We ran r2SCAN+U on NiPdO₂ (Pmna) and found that its cell volume V is 94.08 Å³, its number of formula units Z is 2 and its volume per atom is 11.76 Å³.